Simulation summary

[DFT-r2SCAN] manganese arsenide (P63/mmc, No. 194): largest atomic moment = 3.95 μB, magnetisation = 1.09 T, size of the spin polarisation at Fermi level = 95 %, lead of parallel spins over the best other order = 45 meV per magnetic atom; vs experiment: MnAs (NiAs type, P63/mmc): ordered moment = 2.7 μB (powder, for Mn, 293 K, magnetic form factor extrapolated to zero scattering vector, neutron diffraction); MnAs (hexagonal, P63/mmc): saturation magnetisation = 0.842 T
[DFT-HSE06] Rb5AgP2 (P63/mmc, No. 194): calculated least direct gap = 1.09 eV, calculated band gap with spin-orbit coupling = 0.87 eV
[DFT-HSE06] Tc3Se4I (P21/c, No. 14), missing iodine atom: transition level above valence band (+1/0) = 0.72 eV, transition level below conduction band (+1/0) = 0.73 eV, transition level above valence band (0/-1) = 0.98 eV, transition level below conduction band (0/-1) = 0.47 eV
[r2SCAN+U] CdCoF6 (R-3): bulk over shear modulus = 1.65, longitudinal sound speed = 3.58 km/s, transverse sound speed = 2.07 km/s, mean sound speed = 2.30 km/s, Debye temperature = 295 K, minimum lattice thermal conductivity = 0.80 W/(m K)
[DFT-r2SCAN] magnesium ditelluride (Pnnm, No. 58): lowest optical phonon at the zone centre (negative if imaginary) = 39.72 cm⁻¹, mean lattice thermal conductivity at 300 K = 4.001 W/(m K), mean lattice thermal conductivity at 300 K with a single isotope of each element = 4.149 W/(m K)
[DFT-r2SCAN] Au3SnP7 (P21/m, No. 11): bulk modulus = 94 GPa
[DFT-HSE06] AgTeSe (I4mm, No. 107): calculated band gap = 0.00 eV
[DFT-r2SCAN] BaTiOF4 (Pbcm, No. 57): percent change of axes for 1 percent of volume (a) = 0.71, percent change of axes for 1 percent of volume (b) = 0.13, percent change of axes for 1 percent of volume (c) = 0.16